Ba2RuAuN [P4/mmm]
functional: hybrid DFT (HSE06)
theoretical band-gap energy: 0.00 eV

L12 TaCo3 [Pm-3m]
functional: DFT (r2SCAN)
remark: the crystal is unstable
exothermicity of reaction with solid S: 1.83 eV per S atom

YBi3Se6 [P21/m, no. 11]
functional: r2SCAN+rVV10
number of electrons in occupied 4d states per Y atom: 1.7
number of electrons in occupied 6s states per Bi atom: 2.0
bismuth 6s band centre (filled states only, valence band top at zero): -10.50 eV
number of electrons in occupied 6p states per Bi atom: 2.3
number of electrons in occupied 4p states per Se atom: 4.6
selenium 4p band centre (filled states only, valence band top at zero): -2.45 eV

Ca3Ag3Zn2 [Cmcm]
functional: DFT (r2SCAN)
ε_2 at 3 eV excluding the intraband (Drude) term: 3.4
ε_2 at 5 eV excluding the intraband (Drude) term: 3.0

Zr9In2Sn [P4/mmm, no. 123]
functional: DFT (r2SCAN)
number of electrons in occupied 4d states per Zr atom: 3.1
centre of gravity of the occupied Zr 4d states with respect to the Fermi energy: -1.50 eV
number of electrons in occupied 5s states per In atom: 1.1
centre of gravity of the occupied In 5s states with respect to the Fermi energy: -6.34 eV
number of electrons in occupied 5p states per In atom: 2.5
centre of gravity of the occupied In 5p states with respect to the Fermi energy: -2.37 eV

calcium nitride fluoride [Fd-3m, no. 227], oxygen replacing fluorine (O(F))
functional: r2SCAN with HSE06 band edges
remark: further charges may be stable
(0/1-) level relative to the valence band maximum: 0.88 eV
(0/1-) level's depth below the conduction band minimum: 2.12 eV

luzonite Cu3AsS4, hole-type charge carriers
functional: r2SCAN with spin–orbit coupling
remark: The undoped crystal's own electrons and holes change the coefficient by 10 μV/K or more up to 10²⁰ per cm³ at 300 K, up to 10²⁰ at 600 K and up to 10²¹ at 900 K, and the second set's often at heavier doping and lower temperature too. Those values hang on the overlap, and on giving electrons and holes the same relaxation time. r2SCAN can close a real gap. HSE06 gives these bands a gap of 0.72 eV
peak relaxation-time-normalized power factor at 300 K: 21 ×10¹⁰ W/(m K² s)
peak relaxation-time-normalized power factor at 600 K: 52 ×10¹⁰ W/(m K² s)
peak relaxation-time-normalized power factor at 900 K: 77 ×10¹⁰ W/(m K² s)

Y3Pd12Sb [P4/mmm, no. 123]
functional: DFT (r2SCAN)
⟨q_Bader⟩(Y): 1.74 e
⟨q_Bader⟩(Pd): -0.49 e
⟨q_Bader⟩(Sb): 0.68 e